Calculated properties

Q: What does r2SCAN meta-GGA give for ordered Hf$_{0.5}$Zr$_{0.5}$C (P4/mmm) (600 K)?
A: The cubic anharmonic force as a percentage of the harmonic force at classical thermal displacements is 13, the four-phonon share of heat-carrying phonon scattering in per cent is 9 and the coherences' conductivity κ$_{C}$ as a percentage of total lattice thermal conductivity is 1.

Q: What does HSE06 hybrid DFT give for Cs6TaP4 (P6_3mc)?
A: The size of the largest magnetic moment inside any phosphorus atomic sphere is 0.17 Bohr magnetons.